1. Li2KP [No. 160]: PET-OMat-S (machine-learned potential) conventional cell volume (hexagonal axes) 286.6 Å³, number of atoms in the cell 12
2. Al2Ru [No. 139]: PET-OMAD-S+D3(BJ) (machine-learned potential) conventional cell volume 79.43 Å³, number of formula units Z 2, volume per atom 13.24 Å³
3. Rb3TaSeTe3 [R3m]: DFT (PBEsol) unit cell volume (hexagonal axes) 963.4 Å³, number of atoms in the cell 24
4. C40 CrSi2: WC volume of the unit cell 105.3 Å³, number of atoms in the cell 9
5. ZnGaInO4 [No. 160]: DFT (PBE) unit cell volume (hexagonal axes, 21 atoms) 254.7 Å³
6. Au4Pd3Sc [No. 71]: DFT (r2SCAN) unit-cell volume 265.9 Å³, number of atoms in the cell 16
7. Zn7Se5Te2 [R3m]: DFT (PBEsol) cell volume (hexagonal axes) 1006 Å³, number of atoms in the cell 42, volume per atom 23.95 Å³
8. Heusler SnPd2Sc [No. 225]: DFT (LDA) volume of the unit cell 265.8 Å³, number of formula units Z 4, volume per atom 16.61 Å³